Calculated properties

Within DFT-HSE06, Cd4Se2STe (space group Pm, monoclinic) is found to have a volume of the conventional unit cell of 236.4 Å³, a number of formula units Z of 1 and a volume per atom of 29.55 Å³.
Within DFT-r2SCAN, chalcopyrite FeCuS2 is found to have a volume of the conventional unit cell of 288.0 Å³ and a number of formula units Z of 4.
Within r²SCAN+U+rVV10, Al2CuO4 (space group C2/m, monoclinic) is found to have a volume of the conventional unit cell of 152.3 Å³, a number of formula units Z of 2 and a volume per atom of 10.88 Å³.
Within AM05, AlNb4C3 MAX phase is found to have a volume of the conventional unit cell (16 atoms) of 202.9 Å³ and a volume per atom of 12.68 Å³.
Within rev-vdW-DF2, MoTiTe4 (space group C2/m, monoclinic) is found to have a volume of the conventional unit cell of 622.7 Å³, a number of formula units Z of 4 and a volume per atom of 25.95 Å³.
Within DFT-r2SCAN, Np4PaS10 (space group I4/m, tetragonal) is found to have a volume of the conventional unit cell of 690.3 Å³ and a number of atoms in the cell of 30.
C16 Zr2Ni (space group I4/mcm) was studied in BLYP, where its volume of the conventional unit cell equals 229.5 Å³ and its number of formula units Z equals 4.
Within SevenNet-0 (machine-learned potential), TiHf2O6 (space group I4/mmm, tetragonal) is found to have a volume of the conventional unit cell of 187.2 Å³, a number of atoms in the cell of 18 and a volume per atom of 10.40 Å³.
Within DFT-r2SCAN, RuCu2O6 (space group P42/mnm, tetragonal) is found to have a volume of the conventional unit cell (Z = 2) of 176.8 Å³ and a volume per atom of 9.820 Å³.
MgK2Te2 (space group Ibam, orthorhombic) was studied in PET-OMAD-S+D3(BJ) (machine-learned potential), where its volume of the conventional unit cell (Z = 4) equals 685.5 Å³.
Within DFT-PBEsol, AlCuCo6 (space group P4/mmm, tetragonal) is found to have a volume of the conventional unit cell (8 atoms) of 86.67 Å³.
LaAsO3 (space group P21/c) was studied in DFT-HSE06, where its volume of the conventional unit cell (20 atoms) equals 303.8 Å³.
Within EAM (force field), MoW7 (space group C2/m, monoclinic) is found to have a volume of the conventional unit cell of 253.8 Å³, a number of formula units Z of 2 and a volume per atom of 15.86 Å³.
AgRu5Sc6 (space group P-3m1, trigonal) was studied in DFT-r2SCAN, where its volume of the conventional unit cell equals 201.0 Å³ and its number of formula units Z equals 1.
PbSiAs2 (space group R3m, rhombohedral) was studied in DFT-PBE, where its volume of the conventional unit cell (hexagonal axes) equals 349.4 Å³ and its number of formula units Z equals 3.
ScGa2BN4 (space group P3m1, trigonal) was studied in r²SCAN+rVV10, where its volume of the conventional unit cell (8 atoms) equals 79.40 Å³.
Within DFT-PBEsol, ZrMoN (space group P4/nmm) is found to have a volume of the conventional unit cell of 79.05 Å³, a number of formula units Z of 2 and a volume per atom of 13.18 Å³.
Within DFT-PBE, Zn4SSe2Te (space group Pm, monoclinic) is found to have a volume of the conventional unit cell (8 atoms) of 193.1 Å³.
Ta3SnC (space group Cmcm) was studied in MACE-MPA-0 (machine-learned potential), where its volume of the conventional unit cell (Z = 4) equals 320.2 Å³.
Within DFT-r2SCAN, Y5PAs4 (space group Immm, orthorhombic) is found to have a volume of the conventional unit cell of 486.7 Å³ and a number of formula units Z of 2.
GaAgMg2Se4 (space group I-42m, tetragonal) was studied in r²SCAN+rVV10, where its volume of the conventional unit cell equals 403.8 Å³ and its number of atoms in the cell equals 16.
Within r²SCAN+rVV10, MoBi2O5 (space group P1, triclinic) is found to have a volume of the conventional unit cell (80 atoms) of 1209 Å³.
Within DFT-PBE, CsMo3Se3 (space group P63/m) is found to have a volume of the conventional unit cell (14 atoms) of 379.5 Å³.
Within DFT-r2SCAN, AuNaF4 (space group P4/mcc, tetragonal) is found to have a volume of the conventional unit cell (Z = 2) of 172.7 Å³.